Crystal, Symmetry, Theory, Result
Ca3 In4 Mg7, "C2/m, #12", r²SCAN, unit cell volume 728.3 Å³; number of atoms in the cell 28
Al1 F6 K2 Na1, "Fm3̄m, #225", r²SCAN, conventional cell volume 528.3 Å³; number of formula units Z 4; volume per atom 13.21 Å³